Calculated properties

Ti4Nb3Bi (P4/mmm) / DFT (r2SCAN) (remark: metallic, and in good metals electrons carry most of the heat) / bulk over shear modulus 2.91 / longitudinal sound speed 4.78 km/s / transverse sound speed 2.32 km/s / mean sound speed 2.61 km/s / Debye temperature 294 K / minimum lattice thermal conductivity 0.75 W/(m K)
monoclinic lithium metaborate / DFT (r2SCAN) / bulk over shear modulus 1.68 / longitudinal sound speed 7.03 km/s / transverse sound speed 4.05 km/s / mean sound speed 4.49 km/s / Debye temperature 638 K / minimum lattice thermal conductivity 1.9 W/(m K)
Ca2CeThAs4 (P2/m) / r2SCAN+rVV10 / bulk over shear modulus 1.62 / longitudinal sound speed 4.56 km/s / transverse sound speed 2.66 km/s / mean sound speed 2.95 km/s / Debye temperature 293 K / minimum lattice thermal conductivity 0.61 W/(m K)
TlOsBr6 (C2/c) / r2SCAN+rVV10 / bulk over shear modulus 2.63 / longitudinal sound speed 1.90 km/s / transverse sound speed 0.95 km/s / mean sound speed 1.07 km/s / Debye temperature 102 K / minimum lattice thermal conductivity 0.22 W/(m K)